{"formula": "Sr₆Rh₂Pt", "sg": "P3̄1m, #162", "xc": "r²SCAN", "bare Drude plasma energy [eV]": 2.63, "smallest principal value of unscreened ħω_p [eV]": 2.35, "energy of the lowest plasmon mode [eV]": 5.64, "localised surface plasmon Q factor (−ε1/ε2) for 633 nm light": 0.36, "solar absorptance at zero transmittance [%]": 49, "fraction of daylight transmitted by a 10-nm-thick film [%]": 45}
{"formula": "Sr2FeGa3", "sg": "P63/mmc", "xc": "r²SCAN", "bare Drude plasma energy [eV]": 2.22, "smallest principal value of unscreened ħω_p [eV]": 1.82, "energy of the lowest plasmon mode [eV]": 12.50, "localised surface plasmon Q factor (−ε1/ε2) for 633 nm light": 0.47, "solar absorptance at zero transmittance [%]": 41, "fraction of daylight transmitted by a 10-nm-thick film [%]": 34}
{"formula": "LaRhPtIn₂", "sg": "P4/nmm, #129", "xc": "r²SCAN", "bare Drude plasma energy [eV]": 3.92, "smallest principal value of unscreened ħω_p [eV]": 3.20, "energy of the lowest plasmon mode [eV]": 11.81, "localised surface plasmon Q factor (−ε1/ε2) for 633 nm light": 0.18, "solar absorptance at zero transmittance [%]": 41, "fraction of daylight transmitted by a 10-nm-thick film [%]": 29}
{"formula": "LaZr₂Rh₂", "sg": "I4/mmm, #139", "xc": "r²SCAN", "bare Drude plasma energy [eV]": 3.47, "smallest principal value of unscreened ħω_p [eV]": 2.79, "energy of the lowest plasmon mode [eV]": 12.25, "solar absorptance at zero transmittance [%]": 45, "fraction of daylight transmitted by a 10-nm-thick film [%]": 25, "width of the energy range where the principal components of Re ε differ in sign [eV]": 0.00}
{"formula": "Ba2Zn4AlSi3", "sg": "P-4m2", "xc": "r²SCAN", "bare Drude plasma energy [eV]": 3.75, "smallest principal value of unscreened ħω_p [eV]": 1.31, "energy of the lowest plasmon mode [eV]": 12.40, "solar absorptance at zero transmittance [%]": 46, "fraction of daylight transmitted by a 10-nm-thick film [%]": 21, "width of the energy range where the principal components of Re ε differ in sign [eV]": 0.00}
{"formula": "Pd₃PtGe₂", "sg": "Ibam, #72", "xc": "r²SCAN", "bare Drude plasma energy [eV]": 2.87, "smallest principal value of unscreened ħω_p [eV]": 2.40, "energy of the lowest plasmon mode [eV]": 16.13, "localised surface plasmon Q factor (−ε1/ε2) for 633 nm light": 0.27, "solar absorptance at zero transmittance [%]": 43, "fraction of daylight transmitted by a 10-nm-thick film [%]": 25}
{"formula": "La2RhIn6Sn2", "sg": "P4/mmm", "xc": "r²SCAN", "bare Drude plasma energy [eV]": 4.36, "smallest principal value of unscreened ħω_p [eV]": 3.35, "energy of the lowest plasmon mode [eV]": 12.50, "localised surface plasmon Q factor (−ε1/ε2) for 633 nm light": 0.46, "solar absorptance at zero transmittance [%]": 33, "fraction of daylight transmitted by a 10-nm-thick film [%]": 21}
{"formula": "ReOs3", "sg": "P63/mmc", "xc": "r²SCAN", "bare Drude plasma energy [eV]": 5.84, "smallest principal value of unscreened ħω_p [eV]": 4.55, "solar absorptance at zero transmittance [%]": 38, "fraction of daylight transmitted by a 10-nm-thick film [%]": 23, "width of the energy range where the principal components of Re ε differ in sign [eV]": 0.00, "absorptive part ε2 of the interband dielectric function averaged from 800 to 2500 nm": 43}